Crystal & Space group & Case & Method & Ru Mössbauer isomer shift with respect to ruthenium metal [mm/s] & e²qQ for Ru [mm/s] & Electric field gradient V$_{zz}$ at Ru [×10²¹ V/m²] & EFG asymmetry parameter η at the Ru site \\
\hline
Sc$_3$RuIr$_2$ & #164 & Mössbauer hyperfine parameters of 99Ru & DFT-r2SCAN & -0.22 & 0.02 & 0.24 & 0.00 \\
La$_2$Mg$_4$RuAg & #38 & Mössbauer hyperfine parameters of 99Ru & DFT-r2SCAN & -0.35 & 1.03 & 13.3 & 0.55 \\
Pa$_2$Ru$_6$P & #225 & Mössbauer hyperfine parameters of 99Ru & DFT-r2SCAN & -0.15 & -0.46 & -5.96 & 0.00 \\
Ta14NbRu & Cmmm & 99Ru Mössbauer spectrum & DFT-r2SCAN & 0.01 & -0.13 & -1.71 & 0.64 \\
RuI$_2$Cl & #38 & Mössbauer hyperfine parameters of 99Ru & r2SCAN+rVV10 & -0.68 & 1.18 & 15.3 & 0.07 \\
V$_5$Mo$_4$Ru & #123 & Mössbauer hyperfine parameters of 99Ru & DFT-r2SCAN & 0.06 & -0.42 & -5.43 & 0.00 \\